First-principles data

Task: estimate the r2SCAN with HSE06 band edges result for Al replacing Ge (Al_Ge) in ordered Sn0.5Ge0.5O2 (Cmmm) (remark: further charges may be stable).
Answer: 0–0 transition energy for electron capture starting from charge state 0 2.06 eV, relaxation energy E_rel (electron capture, initial charge 0) 1.15 eV, average vibrational quantum for electron capture by a centre of charge 0 57 meV, lower bound on the Huang–Rhys factor S for electron capture in charge state 0 20.1, classical electron capture barrier for charge state 0 0.18 eV and peak emission energy E_em for electron capture at charge 0 (if radiative) 0.91 eV

Task: estimate the DFT (r2SCAN) result for a defect pair of Sn replacing Zn and Ga replacing Zn (Sn_Zn–Ga_Zn) in zinc oxide.
Answer: E(3+/+) - E_VBM 1.02 eV

Task: estimate the DFT (r2SCAN) result for Cr2ZnN (R3m).
Answer: ω_p 1.18 eV, square root of the mean-square Fermi velocity 1.78 ×10⁵ m/s, ρλ 66.6 ×10⁻¹⁶ Ω m², smallest intraband plasma frequency 0.74 eV, plasma frequency along the direction where it is highest 1.35 eV and best-axis ρλ 51.6 ×10⁻¹⁶ Ω m²

Task: estimate the r2SCAN+rVV10 result for ordered Mg0.75Cd0.25Te (P-43m).
Answer: first-order pressure coefficient of the electronic gap 83.6 meV/GPa, calculated derivative of the band gap with respect to ln V -3.31 eV, calculated V(∂E_g^dir/∂V) -3.31 eV and bulk modulus (K) 39.6 GPa

Q: What does r2SCAN+rVV10 give for ZnSnSiO5 (Pnna)?
A: The heat of formation is -2.04 eV atom⁻¹.

Q: What does r2SCAN+rVV10 shifted to the HSE06 gap give for C2H6N4S (P-1)?
A: The refractive index at 589 nm in a direction 22° from the b axis is 1.68, the refractive index at 589 nm at 15° to the c axis is 1.73 and the n(589 nm) at 37° from the a axis is 1.87.

Q: What does r2SCAN+rVV10 give for Pd2B(110) covered by CuAl2(101)?
A: The ideal work of separation (W_sep) is 2.70 J m-2, the shortest distance across the interface is 2.45 Å and the contact potential difference Φ(CuAl2) − Φ(Pd2B) is 0.29 eV.

Q: What does DFT (r2SCAN) give for a (100) slab of TaCo4Ga3 (I4/mmm)?
A: The vacuum work function is 4.65 eV.

Q: What does r2SCAN+rVV10 give for Cs2LiAmAt6 (Fm-3m)?
A: The average partial charge on cesium by Bader partitioning is 0.84 e, the average partial charge on lithium by Bader partitioning is 0.90 e, the average partial charge on americium by Bader partitioning is 1.58 e and the average partial charge on astatine by Bader partitioning is -0.69 e.

Q: What does r2SCAN with HSE06 band edges give for Ba replacing Cs (Ba_Cs) in Cs3B6H12Se4Br (P63mc) (Δμ from equilibrium with the host's decomposition products)?
A: The defect formation energy at the valence band maximum (q = +1) is -0.73 eV, the defect formation energy at the valence band maximum (q = 0) is 3.72 eV and the defect formation energy at the valence band maximum (q = -1) is 7.83 eV.

Task: estimate the Boltzmann equation in PET-MAD, on a structure that the potential relaxed and DFT didn't result for CsSrBiO3 (P213) (temperature: 300).
Answer: mean relative phonon linewidth at 300 K (BTE, machine-learning potential) 10.00 %

Task: estimate the DFT (r2SCAN) result for La2Mn3FeGe4 (P-4m2).
Answer: elastic constant C11 153 GPa, elastic constant C12 49.4 GPa, elastic constant C13 50.9 GPa, elastic constant C33 128 GPa, elastic constant C44 66.1 GPa and elastic constant C66 53.6 GPa